Calculated properties

DFT-r2SCAN gives BaNi2P3 (space group Cmcm) a fraction of daylight transmitted by a 10-nm-thick film of 37 %, a width of the energy range where the principal components of Re ε differ in sign of 0.00 eV and an average interband contribution to Im(ε) in the 800–2500 nm range of 20.
DFT-r2SCAN gives Ba4Au3 (space group C2/m) a fraction of daylight transmitted by a 10-nm-thick film of 60 %, a width of the energy range where the principal components of Re ε differ in sign of 0.00 eV and an average interband contribution to Im(ε) in the 800–2500 nm range of 27.
DFT-r2SCAN predicts that LaY4S6 (lanthanum yttrium sulfide) (space group Cmcm) has a fraction of daylight transmitted by a 10-nm-thick film of 78 %, a width of the energy range where the principal components of Re ε differ in sign of 0.49 eV and an average interband contribution to Im(ε) in the 800–2500 nm range of 9.5.
DFT-r2SCAN gives Sr2MgAg2 intermetallic (space group P4/mbm) a fraction of daylight transmitted by a 10-nm-thick film of 52 %, a width of the energy range where the principal components of Re ε differ in sign of 0.00 eV and an average interband contribution to Im(ε) in the 800–2500 nm range of 33.